First-principles data

Compound & Symmetry & Case & Theory & Remark & Result \\
\hline
C6H3CsN2O6 & P-1 & electrons & HSE06 + spin-orbit coupling & - & thermopower at 600 K for a doping level of 1e+18 cm⁻³ -712 μV/K; thermopower at 600 K for a doping level of 1e+19 cm⁻³ -513 μV/K; thermopower at 600 K for a doping level of 1e+20 cm⁻³ -314 μV/K; thermopower at 600 K for a doping level of 1e+21 cm⁻³ -109 μV/K \\
monazite-type CaO4S & - & hole transport & HSE06 + spin-orbit coupling & The holes are so heavy that they may hop rather than move in bands, which the calculation assumes & thermopower at 600 K for a doping level of 1e+18 cm⁻³ 806 μV/K; thermopower at 600 K for a doping level of 1e+19 cm⁻³ 607 μV/K; thermopower at 600 K for a doping level of 1e+20 cm⁻³ 409 μV/K; thermopower at 600 K for a doping level of 1e+21 cm⁻³ 210 μV/K \\
AsO5P & C2/c & hole transport & r2SCAN + spin-orbit coupling & - & thermopower at 600 K for a doping level of 1e+18 cm⁻³ 818 μV/K; thermopower at 600 K for a doping level of 1e+19 cm⁻³ 619 μV/K; thermopower at 600 K for a doping level of 1e+20 cm⁻³ 422 μV/K; thermopower at 600 K for a doping level of 1e+21 cm⁻³ 229 μV/K \\
HgSe4SnTl2 & I-42m & hole transport & HSE06 + spin-orbit coupling & - & thermopower at 600 K for a doping level of 1e+18 cm⁻³ 499 μV/K; thermopower at 600 K for a doping level of 1e+19 cm⁻³ 303 μV/K; thermopower at 600 K for a doping level of 1e+20 cm⁻³ 127 μV/K \\
AlGeNa & P4/nmm & hole transport & r2SCAN + spin-orbit coupling & The undoped crystal's own electrons and holes change the coefficient by 10 μV/K or more up to 10²⁰ per cm³ at 300 K, up to 10²¹ at 600 K and up to 10²¹ at 900 K, and the second set's often at heavier doping and lower temperature too. Those values hang on the overlap, and on giving electrons and holes the same relaxation time. r2SCAN can close a real gap. HSE06 gives these bands no gap & thermopower at 600 K for a doping level of 1e+18 cm⁻³ 51 μV/K; thermopower at 600 K for a doping level of 1e+19 cm⁻³ 52 μV/K; thermopower at 600 K for a doping level of 1e+20 cm⁻³ 60 μV/K; thermopower at 600 K for a doping level of 1e+21 cm⁻³ 62 μV/K \\
AgZn2InS4 & I-42m & electrons & HSE06 + spin-orbit coupling & - & thermopower at 600 K for a doping level of 1e+18 cm⁻³ -372 μV/K; thermopower at 600 K for a doping level of 1e+19 cm⁻³ -185 μV/K; thermopower at 600 K for a doping level of 1e+20 cm⁻³ -59 μV/K \\
Ba4Sn2O & P21/m & electrons & HSE06 + spin-orbit coupling & - & thermopower at 600 K for a doping level of 1e+18 cm⁻³ -25 μV/K; thermopower at 600 K for a doping level of 1e+19 cm⁻³ -30 μV/K; thermopower at 600 K for a doping level of 1e+20 cm⁻³ -76 μV/K; thermopower at 600 K for a doping level of 1e+21 cm⁻³ -59 μV/K \\
thortveitite-type Ge2O7Sc2 & C2/m & hole transport & HSE06 + spin-orbit coupling & The holes are so heavy that they may hop rather than move in bands, which the calculation assumes & thermopower at 600 K for a doping level of 1e+18 cm⁻³ 847 μV/K; thermopower at 600 K for a doping level of 1e+19 cm⁻³ 649 μV/K; thermopower at 600 K for a doping level of 1e+20 cm⁻³ 451 μV/K; thermopower at 600 K for a doping level of 1e+21 cm⁻³ 253 μV/K \\
TmAl3(BO3)4 & R32 & electrons & HSE06 & - & thermopower at 600 K for a doping level of 1e+18 cm⁻³ -739 μV/K; thermopower at 600 K for a doping level of 1e+19 cm⁻³ -540 μV/K; thermopower at 600 K for a doping level of 1e+20 cm⁻³ -343 μV/K; thermopower at 600 K for a doping level of 1e+21 cm⁻³ -150 μV/K \\
CaNiO3 & P63mc & electron transport & r2SCAN+U + spin-orbit coupling & - & thermopower at 600 K for a doping level of 1e+18 cm⁻³ -836 μV/K; thermopower at 600 K for a doping level of 1e+19 cm⁻³ -638 μV/K; thermopower at 600 K for a doping level of 1e+20 cm⁻³ -440 μV/K; thermopower at 600 K for a doping level of 1e+21 cm⁻³ -244 μV/K \\
Zr2Pt2AlSb & I-42d & holes & HSE06 + spin-orbit coupling & - & thermopower at 600 K for a doping level of 1e+18 cm⁻³ 694 μV/K; thermopower at 600 K for a doping level of 1e+19 cm⁻³ 495 μV/K; thermopower at 600 K for a doping level of 1e+20 cm⁻³ 299 μV/K; thermopower at 600 K for a doping level of 1e+21 cm⁻³ 120 μV/K \\
F6MgPd & R-3 & hole transport & r2SCAN + spin-orbit coupling & The holes are so heavy that they may hop rather than move in bands, which the calculation assumes & thermopower at 600 K for a doping level of 1e+18 cm⁻³ 842 μV/K; thermopower at 600 K for a doping level of 1e+19 cm⁻³ 643 μV/K; thermopower at 600 K for a doping level of 1e+20 cm⁻³ 445 μV/K; thermopower at 600 K for a doping level of 1e+21 cm⁻³ 247 μV/K \\